AlCaGdO4 in I4mm, #107 | DFT (r2SCAN) | net magnetic moment μ 0.00 μB per atom
Pm3Rb3Se8Th in R-3m, #166 | hybrid DFT (HSE06) (remark: 4f levels left out) | calculated energy gap 2.75 eV
MnO3Rb3 in P21/c, #14 | r2SCAN+U | density 4.19 g/cc | energy relative to competing phases -48 meV per atom
Cu2Ge3O8 in C2/m, #12 | r2SCAN and HSE06 | ε_inf 3.88 | ε_ionic 6.67 | refractive index 1.97 | double refraction 0.142 | below-bandgap Fresnel reflectance 0.107 | electronic polarizability volume 15.7 Å³ per formula unit